| compound | space group | functional | result |
|---|---|---|---|
| TiWTe8 | P422 | DFT-PBEsol | unit cell volume 280.1 Å³; number of formula units Z 1 |
| In2AsSb | Pmc2_1 | DFT-PBEsol | unit cell volume (8 atoms) 250.4 Å³ |
| As2TeSeCl2 | P-1 | rVV10 | unit cell volume (12 atoms) 323.1 Å³ |
| Al3NP2 | P3m1 | DFT-PBEsol | unit cell volume (6 atoms) 101.0 Å³ |
| Mo3Ag | P2/m | MS-PBEl | unit cell volume 63.76 Å³; number of formula units Z 1 |
| Rb5LiSbAs | R3m | PET-OMat-S (machine-learned potential) | unit cell volume (hexagonal axes) 978.6 Å³; number of formula units Z 3 |
| HfTeH2 | I4mm | DFT-PBEsol | unit cell volume (Z = 2) 116.1 Å³ |
| C2H6N10S2 | P-1 | rVV10 | unit cell volume (Z = 1) 212.3 Å³ |
| ZrPtZnIn | F-43m | DFT-r2SCAN | unit cell volume (16 atoms) 286.2 Å³ |
| tetragonal double perovskite Sr2CdWO6 | - | DFT-r2SCAN | unit cell volume (Z = 2) 272.8 Å³ |
| HfCu3S4 | P-43m | AM05 | unit cell volume (Z = 1) 165.8 Å³ |
| C10H16Cu3N10Zn | P-1 | r2SCAN+rVV10 | unit cell volume 823.2 Å³; number of atoms in the cell 80 |
| Sc4TiVNi6 | C2/m | DFT-PBEsol | unit cell volume 347.3 Å³; number of atoms in the cell 24; volume per atom 14.47 Å³ |
| LiLa2CuO2S2 | P-4m2 | DFT-HSE06 | unit cell volume 136.9 Å³; number of atoms in the cell 8 |
| MnRhCoAl | F-43m | DFT-r2SCAN | unit cell volume 201.7 Å³; number of atoms in the cell 16 |
| MgCd4O5 | I-4 | DFT-r2SCAN | unit cell volume (20 atoms) 305.4 Å³; volume per atom 15.27 Å³ |